* CaNiF5 (C2/c): r2SCAN+U (remark: has imaginary modes) most imaginary phonon frequency -34 cm-1, highest phonon frequency 724 cm-1, highest longitudinal phonon frequency at gamma 724 cm-1
* BaPd₂Sb₂ (I4/mmm, No. 139): r2SCAN+rVV10 (remark: has imaginary modes) most imaginary phonon frequency -37 cm-1, highest phonon frequency 166 cm-1
* Gd2NiO4 (I4/mmm): r2SCAN+U (remark: has imaginary modes) most imaginary phonon frequency -183 cm-1, highest phonon frequency 802 cm-1, highest longitudinal phonon frequency at gamma 789 cm-1
* Ag₂F₈Sn (C2/m, No. 12): r2SCAN (remark: has imaginary modes) most imaginary phonon frequency -26 cm-1, highest phonon frequency 600 cm-1, highest longitudinal phonon frequency at gamma 600 cm-1
* AgGeHfO₅ (C2/c, No. 15): r2SCAN (remark: has imaginary modes) most imaginary phonon frequency -83 cm-1, highest phonon frequency 871 cm-1
* BaSr3Ti4O12 (I4mm): r2SCAN (remark: has imaginary modes) most imaginary phonon frequency -67 cm-1, highest phonon frequency 822 cm-1
* CaC2 (I4/mmm): r2SCAN (remark: has imaginary modes) most imaginary phonon frequency -17 cm-1, highest phonon frequency 1917 cm-1
* Se₄SnTi (P2/m, No. 10): r2SCAN+rVV10 (remark: has imaginary modes) most imaginary phonon frequency -61 cm-1, highest phonon frequency 285 cm-1